First-principles data

When triclinic C19H15OP [P-1] is calculated with r2SCAN+rVV10, the electron mass (at 11° from b) is 4.8 m_e and the electron mass (at 11° from a) is 14 m_e.